Q: What does r2SCAN+rVV10 give for Tl₂PrPmS₄ (P2/m) (remark: 4f levels left out)?
A: The hull distance is 1 meV/atom, the crystal density is 6.17 g/cm3 and the E_form (SOC) is -1.644 eV atom⁻¹.

Task: estimate the HSE06 result for KVN2 (Fd-3m) (remark: without LO-TO splitting).
Answer: highest phonon wavenumber at q = 0 (without LO–TO splitting) 1137 cm^-1

Task: estimate the r²SCAN result for HfTiSe₄ (P2/m) (-1% biaxial strain in the (100) plane).
Answer: average DOS within approximately ±0.2 eV of the Fermi level 0.101 states/eV per atom

Task: estimate the r²SCAN result for Ca2ZrTiGe2O10 (P-1).
Answer: CBM effective mass 4.70 m_0

Task: estimate the r²SCAN result for the point defect Pb(Hf) in melt-quenched amorphous lanthanum-hafnium-oxygen (18.2 at.% La, 18.2 at.% Hf and 63.6 at.% O) (mean over sites, Fermi level at the valence band's top, against fcc Pb and hcp Hf) (remark: the same calculation in HSE06 failed its lab check; a learned potential made the glass).
Answer: E_form for charge state +1 8.38 eV, E_form for charge state 0 8.46 eV, E_form for charge state -1 10.43 eV and E_form for charge state -2 11.44 eV

Q: What does r²SCAN give for Hf₃TiAl₃ (P6mm)?
A: The calculated band gap is 0.00 eV.

Q: What does r²SCAN give for Ni₂CuAl (I4/mmm)?
A: The Ni–Al nearest-neighbor distance is 2.47 angstrom and the Ni–Cu nearest-neighbor distance is 2.47 angstrom.

Q: What does r²SCAN give for BaNd₂ZnO₅ (I4/mcm)?
A: The rms vibrational amplitude of oxygen in the c direction at 298 K is 0.088 angstrom and the u_rms,⊥c(O, 298 K) is 0.094 angstrom.